Simulation summary

| Compound | Symmetry | Functional | Result |
|---|---|---|---|
| CuGeSiO<sub>5</sub> | Imm2, no. 44 | r²SCAN+rVV10 | magnetization M 0.00 μB/atom |
| PbNiMnO<sub>6</sub> | P312, no. 149 | r²SCAN+U | maximum local magnetic moment 2.52 Bohr magnetons; magnetic polarization J 0.00 T; energy change from FM to the most stable non-FM ordering -11.6 meV per magnetic atom |